LiGaOS [Pmc2₁] was studied in HSE, where its calculated band-gap energy equals 4.37 eV.